Simulation summary

We ran r²SCAN on orthorhombic Au4ZnGa (Cmc2_1) and found that its Au 5d orbital occupancy per atom is 9.7, its occupied Au 5d band centre relative to EF is -4.68 eV, its Zn 3d orbital occupancy per atom is 10, its occupied Zn 3d band centre relative to EF is -7.56 eV, its Ga 4s orbital occupancy per atom is 1.4 and its occupied Ga 4s band centre relative to EF is -6.66 eV.

We ran r²SCAN on Y3Pt3InSn2 (Amm2) and found that its Y 4d orbital occupancy per atom is 2.1, its occupied Y 4d band centre relative to EF is -2.70 eV, its Pt 5d orbital occupancy per atom is 9.0, its occupied Pt 5d band centre relative to EF is -3.59 eV, its In 5s orbital occupancy per atom is 1.1 and its occupied In 5s band centre relative to EF is -6.08 eV.

When BaAl2Se4 (I422) is calculated with r²SCAN+rVV10, the Ba 5p orbital occupancy per atom is 6.0, the centroid of the occupied Ba 5p PDOS (E_VBM = 0) is -12.08 eV, the Al 3p orbital occupancy per atom is 1.7, the Se 4p orbital occupancy per atom is 4.8 and the centroid of the occupied Se 4p PDOS (E_VBM = 0) is -1.57 eV.

We ran r²SCAN on tetragonal YAgAuSi2 (I-4m2) and found that its Si 3p orbital occupancy per atom is 3.2 and its occupied Si 3p band centre relative to EF is -4.04 eV.